{"formula": "trigonal PdCsO6Br", "sg": "P312", "xc": "DFT (LDA)", "conventional cell volume (Z = 1) [Å³]": 139.9, "volume per atom [Å³]": 15.55}
{"formula": "Sr2NdTaO6", "sg": "P21/c", "xc": "DFT (r2SCAN)", "conventional cell volume (Z = 2) [Å³]": 295.8, "volume per atom [Å³]": 14.79}
{"formula": "Er", "sg": "Fm-3m", "xc": "DFT-PBEsol", "cell volume (4 atoms) [Å³]": 121.2}
{"formula": "HfWSn", "sg": "I4/mmm", "xc": "N12", "cell volume V (12 atoms) [Å³]": 235.0}
{"formula": "monoclinic BiLi3Br6", "sg": "C2/m", "xc": "r2SCAN+rVV10", "conventional cell volume (20 atoms) [Å³]": 520.6}
{"formula": "RbKMg2Sb2", "sg": "P4mm", "xc": "vdW-DF-cx", "volume of the conventional unit cell (6 atoms) [Å³]": 197.8}
{"formula": "ZrGeO4", "sg": "I41/amd", "xc": "SCAN+rVV10", "volume of the conventional unit cell (24 atoms) [Å³]": 281.5, "volume per atom [Å³]": 11.73}
{"formula": "tetragonal Zn2MgSe3", "sg": "I-4m2", "xc": "PET-OMat-S (machine-learned potential)", "unit-cell volume [Å³]": 296.5, "number of atoms in the cell": 12, "volume per atom [Å³]": 24.71}